Computed values

r2SCAN+rVV10 shifted to the HSE06 gap gives strontium bismuth sulfide (SrBi₂S₄) (space group R3̄m) a static index of refraction (electronic only) of 2.94, a high-frequency relative permittivity of 8.67, a refractive index at a wavelength of 589 nm of 3.36, a double refraction at long wavelengths of 0.229, an optical birefringence at 589 nm of 0.330 and a threshold energy for direct absorption of 1 per micrometer of 2.16 eV.
r2SCAN+rVV10 gives La₄SnSbO (space group Cmcm) a La 5d partial density of states at the Fermi level per eV per La atom of 0.76, a La 4f partial density of states at the Fermi level per eV per La atom of 0.082, a Sn 5s partial density of states at the Fermi level per eV per Sn atom of 0.008, a Sn 5p partial density of states at the Fermi level per eV per Sn atom of 0.22, a Sb 5s partial density of states at the Fermi level per eV per Sb atom of 0.004 and a Sb 5p partial density of states at the Fermi level per eV per Sb atom of 0.083.
r2SCAN+rVV10 predicts that molybdenum tantalum sulfide (MoTaS₄) (space group P6̄m2) (-1% uniaxial strain along [0001]) has an average strain perpendicular to the loading direction of 0.019 %.
RPA@r2SCAN predicts that Ni2AlGa (space group P4/mmm) has a heat of formation of -0.5 eV per atom.
DFT-HSE06 predicts that a neutral vacancy on the Cl sublattice (V_{Cl}) (site 1 of 2) in Mn₂Cl₂BrI (space group Cm) (24-atom cell) has a net spin magnetisation per cell of 1 Bohr magnetons and a highest spin magnetic moment among all atomic sites of 4.630 Bohr magnetons.
DFT-r2SCAN gives Cr2GaC (space group P63/mmc) (at 600 K) (remark: metallic, and in good metals electrons carry most of the heat; the lattice part leaves out scattering by electrons, so may be too high) an a-axis lattice thermal conductivity of 7.2 W/mK, a lattice thermal conductivity along the b axis of 7.2 W/mK and a lattice thermal conductivity κ_l in the c direction of 4.6 W/mK.
DFT-PBEsol predicts that rubidium thallium bromide (Rb₂TlBr₃) (space group Immm) has a hole eff. mass (directional harmonic avg.) of 0.997 mₑ, a G_H of 7.10 GPa, an E_VRH of 18.57 GPa, a VRH Poisson's ratio of 0.308 and a longitudinal wave speed c_L in a polycrystal of 2.402 km/s.
r2SCAN+rVV10 gives calcium tin iodide (CaSnI₄) (space group C2/m) a vibrational free energy at 50 K of 14 meV atom⁻¹, a vibrational free energy at 100 K of 4 meV atom⁻¹, a vibrational free energy at 200 K of -31 meV atom⁻¹, a vibrational free energy at 298 K of -78 meV atom⁻¹, a vibrational free energy at 600 K of -267 meV atom⁻¹ and a vibrational free energy at 1000 K of -577 meV atom⁻¹.